Computed values

| formula | symmetry | method | result |
|---|---|---|---|
| Pt2GaSe5F | Cm | r²SCAN+rVV10 | cell volume (144 atoms) 2965 Å³ |
| Hf3Ti2In | Cmmm | r²SCAN+rVV10 | cell volume (12 atoms) 241.6 Å³ |
| HfZrTiSe6 | Cm | PBE+D3(BJ) | cell volume (18 atoms) 413.6 Å³ |
| Heusler LiPd2Ge | Fm-3m | DFT-PBEsol | cell volume 214.7 Å³; number of formula units Z 4 |